Simulation summary

K2Co3(P2O7)2·2H2O (P21/c) by r²SCAN+U -> energy above the convex hull 0.0 meV per atom, ρ 3.15 g/cm3
Pb2PuCl8 (C2/m, no. 12) by r²SCAN+rVV10 -> energy above the convex hull 49 meV per atom, atomization energy per atom 3.58 eV atom⁻¹, ρ 4.90 g/cm3